Simulation summary

[r²SCAN] Na5 Pa1 S5 (space group #12), for T = 300 K: κ_ph = 3.1 W/(m·K), isotope-pure lattice thermal conductivity (LTC) = 3.1 W/(m·K), lattice thermal conductivity of a polycrystal with 100 nm grains = 2.1 W/(m·K), phonon thermal diffusivity = 2.0 mm²/s, C_V = 1.57 MJ/(m³ K), heat-capacity-weighted mean anharmonic linewidth relative to frequency (%) = 2.7
[r²SCAN] Al1 Si1 Sr1 (space group #194): interband contribution to ε_2 at 3 eV = 12, interband contribution to ε_2 at 5 eV = 6.4